* triclinic C9H10ClNO2 (space group No. 2): r²SCAN+rVV10 E_hull 170 meV atom⁻¹, cohesive energy of the solid 4.87 eV atom⁻¹, density ρ 1.52 g/cm³
* BaIr4Bi12 (space group Im-3): r²SCAN+rVV10 DOS(E_F) 0.41 per eV per atom
* monoclinic Ca2TiNbO6 (space group No. 11): r²SCAN+U ΔH_f -3.32 eV atom⁻¹
* (110) tetragonal tantalum diboride surface (space group No. 141), 11.2 Å film: DFT-HSE06 vacuum work function 4.17 eV; vs lab value: TaB2 (P6/mmm): work function 4.09 eV (298 K)
* monoclinic Na4SnO3 (space group No. 9): DFT-r2SCAN G-modulus 24 GPa, modulus of elasticity 60 GPa
* SrCaZnP2 (space group Cmc21), at 600 K: DFT-r2SCAN median free path of the heat carriers 17 nm, thermal-conductivity-weighted median phonon group velocity 2.8 km/s, median heat-carrier lifetime 5.3 ps
* orthorhombic Li2CaTa2O7 (space group No. 63), electrons in the conduction band: r²SCAN+SOC S (600 K, doping 1e+18 cm⁻³) -602 μV/K, S (600 K, doping 1e+19 cm⁻³) -404 μV/K, S (600 K, doping 1e+20 cm⁻³) -211 μV/K, S (600 K, doping 1e+21 cm⁻³) -50 μV/K
* Ba2Cu2HfSe5 (space group C2/m), electrons: HSE06+SOC S (900 K, doping 1e+19 cm⁻³) -393 μV/K, S (900 K, doping 1e+20 cm⁻³) -216 μV/K, S (900 K, doping 1e+21 cm⁻³) -53 μV/K
* LaCu2InO4 (space group P-3m1): DFT-r2SCAN La-site V_zz 13.2 ×10²¹ V/m², asymmetry parameter η of the La EFG tensor 0.00, magnitude of the La quadrupole coupling constant 65.7 MHz, highest ν_NQR(La) 14.1 MHz, Cu-site V_zz -9.10 ×10²¹ V/m², asymmetry parameter η of the Cu EFG tensor 0.00
* PtInF6 (space group P-1): DFT-r2SCAN second-order elastic constant C11 43.3 GPa, second-order elastic constant C12 15.8 GPa, second-order elastic constant C13 26.5 GPa, second-order elastic constant C22 49.8 GPa, second-order elastic constant C23 38.1 GPa, second-order elastic constant C33 71.6 GPa
* orthorhombic SrCuCrS3 (space group No. 63): DFT-r2SCAN vibrational Helmholtz free energy at 50 K 36 meV atom⁻¹, vibrational Helmholtz free energy at 100 K 33 meV atom⁻¹, vibrational Helmholtz free energy at 200 K 16 meV atom⁻¹, vibrational Helmholtz free energy at 298 K -10 meV atom⁻¹, vibrational Helmholtz free energy at 600 K -134 meV atom⁻¹, vibrational Helmholtz free energy at 1000 K -358 meV atom⁻¹
* monoclinic La4Mg7Sn6 (space group No. 12): DFT-r2SCAN plasma frequency 1.89 eV, root-mean-square Fermi velocity 3.07 ×10⁵ m/s, resistivity–mean free path product (ρλ) 46.0 ×10⁻¹⁶ Ω m², minimum plasma frequency 1.47 eV, plasma frequency along the direction where it is highest 2.26 eV, best-axis ρλ 34.3 ×10⁻¹⁶ Ω m²
* monoclinic Sc2ZrTiN4 (space group No. 10): DFT-r2SCAN reflectance (λ = 450 nm) 17 %, reflectance (λ = 550 nm) 11 %, reflectance (λ = 633 nm) 52 %, reflectance (λ = 650 nm) 58 %
* (001) monoclinic K2Zn2Si8O19 surface (space group No. 5), half a layer of O termination above O and SiO: DFT-r2SCAN mean surface energy γ 1.37 J/m2, filled surface-state level above E_v 1.30 eV, energy of the lowest unoccupied surface state below the CBM 0.48 eV, mean direction-averaged surface stress (tensile positive) -0.1 N/m
* rhombohedral CuIn4SbS8 (space group No. 160), valence-band holes: HSE06+SOC maximum power factor divided by relaxation time at 300 K 23 ×10¹⁰ W/(m K² s), maximum power factor divided by relaxation time at 600 K 34 ×10¹⁰ W/(m K² s), maximum power factor divided by relaxation time at 900 K 39 ×10¹⁰ W/(m K² s)
* orthorhombic Hg3CdTe4 (space group No. 31), valence-band holes: r²SCAN+SOC (remark: The undoped crystal's own electrons and holes change the coefficient by 10 μV/K or more up to 10¹⁹ per cm³ at 300 K, up to 10¹⁹ at 600 K and up to 10²⁰ at 900 K, and the second set's often at heavier doping and lower temperature too. Those values, of which some even have their sign reversed, hang on the gap, and on giving electrons and holes the same relaxation time. r2SCAN can close a real gap) S (900 K, doping 1e+18 cm⁻³) -66 μV/K, S (900 K, doping 1e+19 cm⁻³) -16 μV/K, S (900 K, doping 1e+20 cm⁻³) 176 μV/K, S (900 K, doping 1e+21 cm⁻³) 72 μV/K